Within r2SCAN, CaPd2Al5 (No. 71) is found to have an E_hull of 45 meV/atom, an E_coh of 4.18 eV/atom, a density of states at the Fermi energy of 0.29 per eV per atom, a bare electronic specific heat coefficient γ of 5.52 mJ/(mol K²) and a density of 4.43 g cm⁻³.
Sc5Ti (Cmmm) was studied in r2SCAN, where its E_hull equals 108 meV/atom, its E_coh equals 4.03 eV/atom, its density of states at the Fermi energy equals 0.89 per eV per atom, its bare electronic specific heat coefficient γ equals 12.60 mJ/(mol K²) and its density equals 3.16 g cm⁻³.
CaLaAl (No. 12) was studied in r2SCAN, where its E_hull equals 69 meV/atom, its E_coh equals 3.46 eV/atom, its density of states at the Fermi energy equals 0.45 per eV per atom, its bare electronic specific heat coefficient γ equals 3.18 mJ/(mol K²) and its density equals 3.69 g cm⁻³.
MgIrGa4 (No. 51) was studied in r2SCAN, where its E_hull equals 36 meV/atom, its E_coh equals 3.70 eV/atom, its density of states at the Fermi energy equals 0.17 per eV per atom, its bare electronic specific heat coefficient γ equals 2.46 mJ/(mol K²), its density equals 8.01 g cm⁻³ and its ΔHf (incl. SOC) equals -0.326 eV/atom.
Sc2Pd3Zn2 (C2/m) was studied in r2SCAN, where its E_hull equals 43 meV/atom, its E_coh equals 4.06 eV/atom, its density of states at the Fermi energy equals 0.48 per eV per atom, its bare electronic specific heat coefficient γ equals 7.91 mJ/(mol K²) and its density equals 7.71 g cm⁻³.
Mg5Ge2Bi2 (No. 64) was studied in r2SCAN, where its E_hull equals 104 meV/atom, its E_coh equals 2.51 eV/atom, its density of states at the Fermi energy equals 0.24 per eV per atom, its bare electronic specific heat coefficient γ equals 5.13 mJ/(mol K²), its density equals 5.54 g cm⁻³ and its ΔHf (incl. SOC) equals -0.188 eV/atom.
Tb6CoTe2 (No. 26) was studied in r2SCAN+rVV10, where its E_hull equals 3 meV/atom, its density of states at the Fermi energy equals 0.68 per eV per atom, its bare electronic specific heat coefficient γ equals 14.49 mJ/(mol K²), its density equals 8.92 g cm⁻³, its total magnetic moment without the 4f contribution equals 0.00 μB per formula unit and its ΔHf (incl. SOC) equals -0.764 eV/atom.
Within r2SCAN, V2Ni2Pd (No. 127) is found to have an E_hull of 83 meV/atom, an E_coh of 4.71 eV/atom, a density of states at the Fermi energy of 0.46 per eV per atom, a bare electronic specific heat coefficient γ of 5.40 mJ/(mol K²) and a density of 8.62 g cm⁻³.
ordered Hf0.5Zr0.5Cu3 (No. 25) was studied in r2SCAN, where its E_hull equals 42 meV/atom, its E_coh equals 4.56 eV/atom, its density of states at the Fermi energy equals 0.54 per eV per atom, its bare electronic specific heat coefficient γ equals 5.12 mJ/(mol K²), its density equals 9.63 g cm⁻³ and its ΔHf (incl. SOC) equals -0.135 eV/atom.
CePdIn (No. 189) was studied in r2SCAN, where its E_hull equals 0.0 meV/atom, its E_coh equals 4.33 eV/atom, its density of states at the Fermi energy equals 1.13 per eV per atom, its bare electronic specific heat coefficient γ equals 7.95 mJ/(mol K²) and its density equals 8.54 g cm⁻³. Experiment gives it a Sommerfeld coefficient of 330 mJ/(mol K²) and a density of 8.605 g/cm³ (Fe2P type).
Within r2SCAN, YCo4Zn8 (I4/mmm) is found to have an E_hull of 27 meV/atom, an E_coh of 2.85 eV/atom, a density of states at the Fermi energy of 0.39 per eV per atom, a bare electronic specific heat coefficient γ of 12.0 mJ/(mol K²) and a density of 7.74 g cm⁻³.
Y5Sn3P (No. 193) was studied in r2SCAN, where its E_hull equals 0.0 meV/atom, its E_coh equals 4.87 eV/atom, its density of states at the Fermi energy equals 0.19 per eV per atom, its bare electronic specific heat coefficient γ equals 4.05 mJ/(mol K²), its density equals 5.72 g cm⁻³ and its ΔHf (incl. SOC) equals -1.123 eV/atom.
HfZr2Rh5 (No. 55) was studied in r2SCAN, where its E_hull equals 0.0 meV/atom, its E_coh equals 6.52 eV/atom, its density of states at the Fermi energy equals 0.39 per eV per atom, its bare electronic specific heat coefficient γ equals 7.36 mJ/(mol K²), its density equals 11.14 g cm⁻³ and its ΔHf (incl. SOC) equals -0.901 eV/atom.
Sr2LaCu4O8 (No. 65) was studied in r2SCAN, where its E_hull equals 23 meV/atom, its E_coh equals 4.93 eV/atom, its density of states at the Fermi energy equals 0.15 per eV per atom, its bare electronic specific heat coefficient γ equals 5.2 mJ/(mol K²) and its density equals 5.85 g cm⁻³.
TaW7 (R-3m) was studied in r2SCAN, where its E_hull equals 5 meV/atom, its E_coh equals 8.02 eV/atom, its density of states at the Fermi energy equals 0.35 per eV per atom, its bare electronic specific heat coefficient γ equals 6.48 mJ/(mol K²), its density equals 18.93 g cm⁻³ and its ΔHf (incl. SOC) equals -0.055 eV/atom.
PuMn2Si2 (No. 139) was studied in r2SCAN, where its E_hull equals 0.0 meV/atom, its E_coh equals 4.36 eV/atom, its density of states at the Fermi energy equals 0.39 per eV per atom, its bare electronic specific heat coefficient γ equals 4.60 mJ/(mol K²), its density equals 8.05 g cm⁻³ and its ΔHf (incl. SOC) equals -0.563 eV/atom.
Ba4PdGa (No. 15) was studied in r2SCAN, where its E_hull equals 54 meV/atom, its E_coh equals 2.86 eV/atom, its density of states at the Fermi energy equals 0.55 per eV per atom, its bare electronic specific heat coefficient γ equals 7.80 mJ/(mol K²) and its density equals 4.82 g cm⁻³.
Within r2SCAN+rVV10, Ba5LaSe6 (No. 12) is found to have an E_hull of 20 meV/atom, an E_coh of 4.99 eV/atom, a density of states at the Fermi energy of 0.24 per eV per atom, a bare electronic specific heat coefficient γ of 7.0 mJ/(mol K²) and a density of 5.24 g cm⁻³.
DyNi10Si2 (P4/nmm) was studied in r2SCAN, where its E_hull equals 13 meV/atom, its density of states at the Fermi energy equals 0.73 per eV per atom, its bare electronic specific heat coefficient γ equals 22.5 mJ/(mol K²), its density equals 8.82 g cm⁻³ and its total magnetic moment without the 4f contribution equals 0.00 μB per formula unit.
Ba2Ga (No. 62) was studied in r2SCAN, where its E_hull equals 23 meV/atom, its E_coh equals 2.62 eV/atom, its density of states at the Fermi energy equals 1.08 per eV per atom, its bare electronic specific heat coefficient γ equals 7.65 mJ/(mol K²) and its density equals 4.68 g cm⁻³.
Within r2SCAN, ThCuSnH (No. 164) is found to have an E_hull of 0.0 meV/atom, an E_coh of 4.41 eV/atom, a density of states at the Fermi energy of 0.06 per eV per atom, a bare electronic specific heat coefficient γ of 0.56 mJ/(mol K²), a density of 9.54 g cm⁻³ and a ΔHf (incl. SOC) of -0.550 eV/atom.
Within r2SCAN, Sc5Ir4Ga (No. 123) is found to have an E_hull of 3 meV/atom, an E_coh of 6.18 eV/atom, a density of states at the Fermi energy of 0.31 per eV per atom, a bare electronic specific heat coefficient γ of 7.2 mJ/(mol K²), a density of 10.4 g cm⁻³ and a ΔHf (incl. SOC) of -1.017 eV/atom.
Sr2AgAuBi2 (P3m1) was studied in r2SCAN+rVV10, where its E_hull equals 0.0 meV/atom, its E_coh equals 3.43 eV/atom, its density of states at the Fermi energy equals 0.03 per eV per atom, its bare electronic specific heat coefficient γ equals 0.48 mJ/(mol K²), its density equals 8.49 g cm⁻³ and its ΔHf (incl. SOC) equals -0.751 eV/atom.
ZrTi4N6 (No. 63) was studied in r2SCAN, where its E_hull equals 0.0 meV/atom, its E_coh equals 6.66 eV/atom, its density of states at the Fermi energy equals 0.35 per eV per atom, its bare electronic specific heat coefficient γ equals 9.0 mJ/(mol K²) and its density equals 5.48 g cm⁻³.
CaYPd2 (Fm-3m) was studied in r2SCAN, where its E_hull equals 24 meV/atom, its E_coh equals 4.38 eV/atom, its density of states at the Fermi energy equals 0.49 per eV per atom, its bare electronic specific heat coefficient γ equals 4.64 mJ/(mol K²) and its density equals 6.67 g cm⁻³.
Within r2SCAN, MoCr (No. 221) is found to have an E_hull of 177 meV/atom, an E_coh of 4.38 eV/atom, a density of states at the Fermi energy of 0.51 per eV per atom, a bare electronic specific heat coefficient γ of 2.42 mJ/(mol K²) and a density of 8.99 g cm⁻³.
Within r2SCAN, Sr2NiZn3Ga4 (No. 115) is found to have an E_hull of 73 meV/atom, an E_coh of 2.78 eV/atom, a density of states at the Fermi energy of 0.48 per eV per atom, a bare electronic specific heat coefficient γ of 11.2 mJ/(mol K²) and a density of 6.02 g cm⁻³.
AgZn2In2 (No. 15) was studied in r2SCAN, where its E_hull equals 76 meV/atom, its E_coh equals 2.09 eV/atom, its density of states at the Fermi energy equals 0.36 per eV per atom, its bare electronic specific heat coefficient γ equals 4.25 mJ/(mol K²) and its density equals 7.70 g cm⁻³.
Within r2SCAN, MnIr2Al8 (No. 71) is found to have an E_hull of 29 meV/atom, an E_coh of 4.78 eV/atom, a density of states at the Fermi energy of 0.15 per eV per atom, a bare electronic specific heat coefficient γ of 3.8 mJ/(mol K²), a density of 6.66 g cm⁻³ and a ΔHf (incl. SOC) of -0.575 eV/atom.
FeCuZn3 (No. 11) was studied in r2SCAN, where its E_hull equals 68 meV/atom, its E_coh equals 2.61 eV/atom, its density of states at the Fermi energy equals 0.34 per eV per atom, its bare electronic specific heat coefficient γ equals 3.95 mJ/(mol K²) and its density equals 8.15 g cm⁻³.
IrInSn3 (No. 51) was studied in r2SCAN, where its E_hull equals 116 meV/atom, its E_coh equals 3.98 eV/atom, its density of states at the Fermi energy equals 0.44 per eV per atom, its bare electronic specific heat coefficient γ equals 5.15 mJ/(mol K²), its density equals 9.01 g cm⁻³ and its ΔHf (incl. SOC) equals -0.109 eV/atom.
Within r2SCAN, CaY2SnN (No. 123) is found to have an E_hull of 52 meV/atom, an E_coh of 4.87 eV/atom, a density of states at the Fermi energy of 0.39 per eV per atom, a bare electronic specific heat coefficient γ of 4.60 mJ/(mol K²), a density of 5.24 g cm⁻³ and a ΔHf (incl. SOC) of -1.193 eV/atom.